Formula & Space group & Functional & Result \\
\hline
Hf$_{4}$TiZn$_{5}$ intermetallic & P4/mmm, no. 123 & r2SCAN & calculated band gap 0.00 eV \\
YScAl intermetallic & I4mm, no. 107 & r2SCAN & formation energy -0.27 eV per atom \\
Hf$_{2}$RuPdBi$_{2}$ intermetallic & I-42d, no. 122 & HSE03 & calculated band gap 0.54 eV \\
barium copper iron fluoride BaCuFeF$_{7}$ & C2, no. 5 & r2SCAN+U shifted to the HSE06 gap & refractive index at long wavelengths 1.55; electronic permittivity 2.39; refractive index at 589 nm 1.56; birefringence at long wavelengths 0.023; birefringence at 589 nm 0.024; Abbe number 62 \\